First-principles data

Within DFT-PBE, Ba₂Mn₃O₈ in C2/m is found to have a conventional cell volume (26 atoms) of 358.5 Å³. Within DFT-PBEsol, CsRbSrSe₂O₈ in R3m is found to have a unit cell volume (hexagonal axes) of 659.3 Å³ and a number of atoms in the cell of 39. CsZnAuSe₂ in Cmme was studied in DFT-r2SCAN, where its conventional cell volume (20 atoms) equals 586.0 Å³. In5Cl3I2 in C2/m was studied in PET-OMat-S (machine-learned potential), where its conventional cell volume (20 atoms) equals 760.5 Å³ and its volume per atom equals 38.02 Å³. Within MACE-MPA-0 (machine-learned potential), BaPtSb₃ in Fmm2 (remark: doubtful: it relaxed to a cell whose proportions differ from the given one's by over 8%) is found to have a cell volume of 575.4 Å³ and a number of atoms in the cell of 20. CdZn2O3 in Cc was studied in DFT-r2SCAN, where its unit cell volume equals 314.4 Å³ and its number of atoms in the cell equals 24. γ-TeO₂ was studied in r²SCAN+rVV10, where its cell volume V (12 atoms) equals 190.8 Å³. SrSn₂S₃ in I4/mmm was studied in DFT-r2SCAN, where its cell volume equals 308.6 Å³ and its number of atoms in the cell equals 12. Ag7O8(NO3) in Fmm2 was studied in DFT-r2SCAN, where its unit cell volume (76 atoms) equals 966.0 Å³. Nb₂Cu₂Ga₃ in Cmcm was studied in DFT-r2SCAN, where its volume of the unit cell (Z = 4) equals 415.5 Å³. Ti3Co3Pt2Al2 in C2/m was studied in DFT-PBEsol, where its unit cell volume equals 267.5 Å³ and its number of formula units Z equals 2. Within r²SCAN+rVV10, Th₃Sc in Pm3̄m is found to have a unit cell volume of 121.6 Å³ and a number of formula units Z of 1. Within r²SCAN+rVV10, C₃Sb₅As in P3̄ is found to have a volume of the conventional unit cell of 1631 Å³, a number of atoms in the cell of 72 and a volume per atom of 22.65 Å³. Within DFT-r2SCAN, ZrNbWN5 in Pnma is found to have a volume of the conventional unit cell (Z = 4) of 411.8 Å³ and a volume per atom of 12.87 Å³. Within DFT (LDA), Mg₃Ge₂CN₆ in C2/m is found to have a unit cell volume of 279.7 Å³, a number of atoms in the cell of 24 and a volume per atom of 11.66 Å³. ScVSi in Pnma was studied in DFT-PBE, where its volume of the unit cell (Z = 4) equals 198.7 Å³ and its volume per atom equals 16.56 Å³. Li2O in Fm-3m was studied in DFT-r2SCAN, where its cell volume V equals 96.32 Å³, its number of atoms in the cell equals 12 and its volume per atom equals 8.027 Å³. In₂Ru in P4/mmm was studied in SevenNet-0 (machine-learned potential), where its volume of the unit cell equals 65.64 Å³ and its number of formula units Z equals 1. RuRh7 in Fm-3m was studied in DFT-PBEsol, where its cell volume V equals 431.3 Å³ and its number of formula units Z equals 4. BaAu3Si in I4mm was studied in DFT-PBEsol, where its cell volume (Z = 2) equals 218.5 Å³ and its volume per atom equals 21.85 Å³. cubic BAs in F-43m was studied in optB86b-vdW, where its unit cell volume (Z = 4) equals 110.2 Å³ and its volume per atom equals 13.77 Å³. Within DFT-r2SCAN, CdPbSe2 in P-4m2 is found to have a volume of the unit cell of 136.5 Å³ and a number of atoms in the cell of 4. Within DFT-r2SCAN, Sc₄Ir₃Zn in R3̄m is found to have a unit cell volume (hexagonal axes, 24 atoms) of 406.3 Å³ and a volume per atom of 16.93 Å³. AgGa₂Al₅ in Fmmm was studied in HSE03, where its cell volume (32 atoms) equals 538.3 Å³. Within DFT-HSE06, MgLa₂Zn₃Al₄ in P4̄m2 is found to have a unit cell volume of 210.4 Å³, a number of atoms in the cell of 10 and a volume per atom of 21.04 Å³. Pd₂Ge in P6₃/mmc was studied in DFT-PBEsol, where its conventional cell volume equals 87.70 Å³ and its number of atoms in the cell equals 6. Within DFT-HSE06, Ti₈O₁₃ in R3̄ is found to have a unit-cell volume (hexagonal axes) of 749.1 Å³ and a number of atoms in the cell of 63. SrMg₂Bi₂ in P3̄m1 was studied in DFT-PBE, where its unit-cell volume (5 atoms) equals 163.6 Å³. SiGe in Fm3̄m was studied in DFT-PBE, where its cell volume V equals 144.2 Å³ and its number of formula units Z equals 4. TaNbW₂Co₃ in P6/mmm was studied in DFT-r2SCAN, where its unit-cell volume (14 atoms) equals 193.6 Å³. ordered Cd₀.₇₅Zn₀.₂₅S in P4̄3m was studied in Stillinger-Weber (force field), where its unit-cell volume (8 atoms) equals 188.3 Å³. KRb3Li4Te4 in Fmm2 was studied in PBEsol+D4, where its volume of the unit cell equals 1445 Å³ and its number of formula units Z equals 4.